DFT results

Task: estimate the r2SCAN+U shifted to the HSE06 gap result for MoSb4O12 in #139.
Answer: real part of the refractive index at 589 nm with the electric field perpendicular to c 2.17 and n_c(589 nm) 2.24

Q: What does PBEsol+DMFT give for Co4TaZr in #216?
A: The maximum long-time d-shell magnetic moment in the paramagnetic phase is 0.270 μB and the max. instantaneous d moment is 1.497 μB.

Task: estimate the r2SCAN+rVV10 result for Fm-3m SrF2(111) on P-31m SrSb2O6(11-20).
Answer: work of separation (WoS) 1.05 J/m2, shortest interfacial contact distance 2.02 Å and interface dipole potential step ΔV -0.965 eV

Q: What does BEEF-vdW give for GaAuV in #189 (on the lattice of VIrGa)?
A: The mean density of states in a window of roughly ±0.2 eV centred on E_F is 0.917 states/eV per atom, the spin polarization ratio near the Fermi energy is 35.08 % and the maximum local spin moment is 1.201 μB.

Task: estimate the r2SCAN result for ZrTb3Na3S8 in #166 (remark: 4f levels left out).
Answer: formation energy relative to the convex hull 0.0 meV atom⁻¹ and density ρ 4.15 g/cm³

Task: estimate the DD-r2SCANH result for K4Au2PBi in #38 (+1% uniaxial strain along [100]).
Answer: theoretical smallest direct gap 1.859 eV

Task: estimate the r2SCAN result for bixbyite Al2O3.
Answer: electron occupation of the 3p subshell per aluminum atom 0.7, barycentre of the filled part of the Al 3p band referenced to the valence band edge E_v -3.57 eV, electron occupation of the 2p subshell per oxygen atom 5.2 and barycentre of the filled part of the O 2p band referenced to the valence band edge E_v -2.48 eV

Q: What does r2SCAN give for PdGdKO3 in #12?
A: The shear modulus is 47.7 GPa, the elastic modulus is 121 GPa, the Poisson's ratio is 0.27, the density ρ is 6.44 g/cm³, the incompressibility K is 72.8 GPa and the universal anisotropic index is 2.1.

Task: estimate the r2SCAN result for CuBaP in #187.
Answer: ε″ (interband, 3 eV) 7.9 and ε″ (interband, 5 eV) 6.5

Q: What does RPBE give for a (01-11)-oriented TaTiN surface in #156?
A: The H adsorption energy (RPBE) is -1.11 eV, the DFT-RPBE OH adsorption energy is -1.778 eV and the RPBE adsorption energy difference ΔE_H − ΔE_OH is 0.67 eV.

Task: estimate the r2SCAN+rVV10 shifted to the HSE06 gap result for C8H10CdK2N2 in #15.
Answer: b-axis refractive index at 589 nm 1.61, RI at 589 nm (32° from the c axis) 1.65 and n(589 nm) at 11° from the a axis 1.68

Task: estimate the r2SCAN result for CuSc in #62.
Answer: C11 114 GPa, C12 71.7 GPa, C13 71.1 GPa, C22 148 GPa, C23 74.0 GPa and C33 119 GPa